DFT results

L-SbOF was studied in r²SCAN, where its magnetic moment equals 0.00 μB per formula unit. Cr₃Al₄In₄ in Cm was studied in r²SCAN (remark: not the ground state), where its magnetic moment equals 9.53 μB per formula unit. Cd3Mo(H2PO3)8·4H2O in P1 was studied in r2SCAN+rVV10 (remark: the magnetic order is undecided), where its magnetic moment equals 4.00 μB per formula unit. cubic BaPuO₃ was studied in r²SCAN, where its magnetic moment equals 0.00 μB per formula unit. Within rMS-RPBEl, VSn₄S₁₀ in P3̄m1 (remark: another spin order may be lower) is found to have a magnetic moment of 1.00 μB per formula unit. K₆Nb₅V₅O₂₈ in Cm was studied in r²SCAN, where its magnetic moment equals 0.00 μB per formula unit. Within PBE, SmScGe in I4/mmm (remark: 4f moments left out) is found to have a magnetic moment of 0.74 μB per formula unit. Ba₂TiMnO₆ in Fm3̄m was studied in PBEsol+U (remark: not the ground state), where its magnetic moment equals 3.02 μB per formula unit.